Simulation summary

r²SCAN+rVV10 run on AmFrS2 [R-3m] finished: 6d orbital population per Am atom (occupied states) = 1.9, 5f orbital population per Am atom (occupied states) = 6.4, EF-referenced center of mass of the occupied Am 5f partial DOS = -0.96 eV, 3p orbital population per S atom (occupied states) = 4.7, EF-referenced center of mass of the occupied S 3p partial DOS = -2.51 eV
DFT-r2SCAN run on Ga6Se [Cmcm] finished: net spin moment = 0.00 Bohr magnetons per atom
DFT-r2SCAN run on Pd6SiAs2 [P-62m] finished: position of the reflectivity dip = 690 nm, reflectivity at the dip wavelength = 53 %
DFT-r2SCAN run on Ti3Ag2La2O10 [I4/mmm] finished: Vzz(Ag) = -4.20 ×10²¹ V/m², asymmetry parameter η of the Ag EFG tensor = 0.00, Vzz(La) = 2.38 ×10²¹ V/m², asymmetry parameter η of the La EFG tensor = 0.00, unsigned quadrupole coupling constant (QCC) of La = 11.8 MHz, frequency of the uppermost La NQR line = 2.54 MHz